{"compound": "C17H10N5O8Te4", "space_group": "P-1", "method": "r2SCAN+D3(BJ)", "remark": "doubtful: the cell isn't fully relaxed", "unit cell volume (Z = 2) [Å³]": 1110, "volume per atom [Å³]": 12.61}
{"compound": "In3Al2As2Sb3", "space_group": "R3m", "method": "DFT (r2SCAN)", "unit-cell volume (hexagonal axes) [Å³]": 902.1, "number of formula units Z": 3, "volume per atom [Å³]": 30.07}
{"compound": "MnSe", "space_group": "P63/mmc", "method": "DFT (PBEsol)", "remark": "not the ground state", "unit cell volume [Å³]": 69.40, "number of formula units Z": 2}
{"compound": "CsZnCuSe2", "space_group": "Cmme", "method": "PET-OMat-S (machine-learned potential)", "unit cell volume (20 atoms) [Å³]": 575.0}
{"compound": "CsVI6", "space_group": "F-43m", "method": "optPBE-vdW", "conventional cell volume [Å³]": 1441, "number of atoms in the cell": 32}
{"compound": "Mo", "space_group": "Im-3m", "method": "r2SCAN+rVV10", "cell volume V [Å³]": 31.05, "number of atoms in the cell": 2}
{"compound": "Ba2Rh", "space_group": "P-3m1", "method": "DFT (PBE)", "volume of the conventional unit cell [Å³]": 131.4, "number of formula units Z": 1}
{"compound": "Li2LaSbO4", "space_group": "Imma", "method": "DFT (PBEsol)", "unit cell volume (32 atoms) [Å³]": 435.2}
{"compound": "Ag2CdSiSe2Te2", "space_group": "Cm", "method": "hybrid DFT (HSE06)", "unit-cell volume (Z = 4) [Å³]": 917.1}
{"compound": "defect chalcopyrite CdAl2Te4", "method": "N12", "cell volume V [Å³]": 449.7, "number of formula units Z": 2}
{"compound": "GeSi6C", "space_group": "Amm2", "method": "DFT (PBEsol)", "unit cell volume [Å³]": 280.8, "number of formula units Z": 2, "volume per atom [Å³]": 17.55}
{"compound": "Si4CGe3", "space_group": "Cm", "method": "vdW-DF3-opt1", "conventional cell volume (16 atoms) [Å³]": 292.1}
{"compound": "ZnGeAs2", "space_group": "Pna21", "method": "DFT (r2SCAN)", "unit cell volume [Å³]": 360.6, "number of atoms in the cell": 16, "volume per atom [Å³]": 22.54}
{"compound": "Na3AsS4", "space_group": "I-42m", "method": "PET-OMAD-S (machine-learned potential)", "remark": "doubtful: it relaxed to a cell whose proportions differ from the given one's by over 8%", "unit-cell volume (Z = 2) [Å³]": 426.3}
{"compound": "YbP", "space_group": "Fm-3m", "method": "PBE0", "unit cell volume (8 atoms) [Å³]": 178.2}
{"compound": "TlI", "space_group": "Cmcm", "method": "DFT (LDA)", "unit cell volume (8 atoms) [Å³]": 276.9}